Q: What does revTPSS give for NbAs in I41md?
A: The unit cell volume is 138.2 Å³ and the number of formula units Z is 4.

Task: estimate the GGA-PBEsol result for Ru2Rh in P-3m1.
Answer: unit cell volume 40.25 Å³ and number of atoms in the cell 3

Q: What does r²SCAN give for CuInCr4S8 in R3m?
A: The unit-cell volume (hexagonal axes) is 776.6 Å³, the number of formula units Z is 3 and the volume per atom is 18.49 Å³.

Task: estimate the MACE-MPA-0 (machine-learned potential) result for Sc4AsTeSeS in P2/m.
Answer: unit cell volume (Z = 1) 168.4 Å³

Task: estimate the LDA result for RuAg2O2F4 in C2/m.
Answer: cell volume (18 atoms) 221.7 Å³

Q: What does PET-OMat-S (machine-learned potential) give for CaTiPb2O6 in P4mm?
A: The cell volume V is 150.7 Å³ and the number of atoms in the cell is 10.

Q: What does SevenNet-0 (machine-learned potential) give for La2Bi in I4/mmm?
A: The unit cell volume is 413.5 Å³, the number of atoms in the cell is 12 and the volume per atom is 34.46 Å³.

Q: What does r²SCAN+rVV10 give for C24H26CuO4 in P-1?
A: The cell volume (55 atoms) is 482.3 Å³.

Task: estimate the GGA-PBE result for TiBiSc2O6 in R32.
Answer: volume of the conventional unit cell (hexagonal axes, Z = 3) 385.4 Å³ and volume per atom 12.85 Å³

Q: What does HSE12s give for Mg5Zn in Pmma?
A: The volume of the conventional unit cell is 259.7 Å³ and the number of formula units Z is 2.

Q: What does r²SCAN+U give for Ra2Fe(HP2O7)(P2O7) in P1?
A: The unit cell volume is 295.2 Å³ and the number of formula units Z is 1.

Task: estimate the r²SCAN result for YPd3O6 in Cmmm.
Answer: unit cell volume (20 atoms) 240.4 Å³ and volume per atom 12.02 Å³